Simulation summary

crystal	space group	case	functional	result
Sr2Cu2Tl	R-3m	wavelength: 555, thickness: 10	DFT-PBEsol	least plasma energy over polarisations 4.32 eV; ratio of the second-greatest to the greatest of the three principal plasma energies 0.99; reflectance at 555 nm 64 %; plasmonic quality −ε1/ε2 at 555 nm 1.07; lightness L* 84; redness a* 1
B19 AuCd	Pmma	wavelength: 633, thickness: 10	DFT (r2SCAN)	least plasma energy over polarisations 8.68 eV; reflectance at 633 nm 79 %; plasmonic quality −ε1/ε2 at 633 nm 1.26; lightness L* 92; redness a* -2; yellowness b* -1
LiZr3C2O2	R-3m	wavelength: 633, thickness: 10	DFT (r2SCAN)	least plasma energy over polarisations 0.54 eV; ratio of the second-greatest to the greatest of the three principal plasma energies 1; width of the clear window above the lowest plasmon 0.07 eV; reflectance at 633 nm 41 %; plasmonic quality −ε1/ε2 at 633 nm 0.00; lightness L* 65
ordered Hf0.5Zr0.5N	R-3m	-	DFT (r2SCAN)	least plasma energy over polarisations 7.17 eV; share of sunlight that a flat surface absorbs 12 %; plasmonic quality −ε1/ε2 at 633 nm 6.71; reflectance at 633 nm 93 %; transmittance of daylight through a film 10 nm thick 61 %; contrast of the reflectance between polarisations at 633 nm 3 points
YCI	C2/m	-	r2SCAN+rVV10	least plasma energy over polarisations 0.58 eV; share of sunlight that a flat surface absorbs 61 %; plasmonic quality −ε1/ε2 at 633 nm 0.00; reflectance at 633 nm 33 %
ordered Na2.5Li0.5Sn	I-42d	-	DFT (r2SCAN)	least plasma energy over polarisations 2.87 eV; share of sunlight that a flat surface absorbs 51 %; plasmonic quality −ε1/ε2 at 633 nm 0.00; reflectance at 633 nm 27 %; contrast of the reflectance between polarisations at 633 nm 1 points; ratio of the second-greatest to the greatest of the three principal plasma energies 0.91
Pd2GaAl2	P-3m1	wavelength: 633, thickness: 10	DFT-PBEsol	least plasma energy over polarisations 4.70 eV; ratio of the second-greatest to the greatest of the three principal plasma energies 1; reflectance at 633 nm 58 %; plasmonic quality −ε1/ε2 at 633 nm 0.22; lightness L* 77; redness a* 2
Li2RhSb	F-43m	-	DFT (r2SCAN)	least plasma energy over polarisations 6.37 eV; share of sunlight that a flat surface absorbs 34 %; plasmonic quality −ε1/ε2 at 633 nm 0.32; reflectance at 633 nm 47 %; transmittance of daylight through a film 10 nm thick 44 %; contrast of the reflectance between polarisations at 633 nm 0 points